{"compound": "SrPdPtGa5", "space_group": "No. 44", "method": "r2SCAN", "density of states at the Fermi level with spin-orbit coupling [per eV per atom]": 0.26}
{"compound": "HfPd9Zn2", "space_group": "P4/mmm", "method": "r2SCAN", "density of states at the Fermi level with spin-orbit coupling [per eV per atom]": 0.82}
{"compound": "Ba2ReO3N", "space_group": "No. 63", "method": "r2SCAN", "density of states at the Fermi level with spin-orbit coupling [per eV per atom]": 0.31}
{"compound": "HfNbMo", "space_group": "No. 38", "method": "r2SCAN", "density of states at the Fermi level with spin-orbit coupling [per eV per atom]": 0.89}